trigonal U3O8 (uranium(V,VI) oxide) [P-31m]; HSE12s (remark: doubtful: it includes the strain energy of another functional's geometry); relative energy vs. the Cmmm polymorph: 370.1 meV/atom